DFT results

scheelite-type BaMoO4 [I41/a]
functional: r2SCAN
temperature derivative of thermal pressure in the a direction at 300 K: 1.9 MPa/K
b-axis thermal pressure coefficient at 300 K: 1.9 MPa/K
thermal pressure slope ∂P_th/∂T along c at 300 K: 2.5 MPa/K

Ni2Mo3O8 [P63mc, no. 186]
functional: r²SCAN+U
temperature derivative of thermal pressure in the a direction at 300 K: 3.2 MPa/K
b-axis thermal pressure coefficient at 300 K: 3.2 MPa/K
thermal pressure slope ∂P_th/∂T along c at 300 K: 2.3 MPa/K

YGe3 [Cmcm, no. 63]
functional: r2SCAN
temperature derivative of thermal pressure in the a direction at 300 K: 5.1 MPa/K
b-axis thermal pressure coefficient at 300 K: 2.7 MPa/K
thermal pressure slope ∂P_th/∂T along c at 300 K: 4.4 MPa/K

yttrium scandate [Pnma, no. 62]
functional: r2SCAN
temperature derivative of thermal pressure in the a direction at 300 K: 4.3 MPa/K
b-axis thermal pressure coefficient at 300 K: 2.8 MPa/K
thermal pressure slope ∂P_th/∂T along c at 300 K: 4.9 MPa/K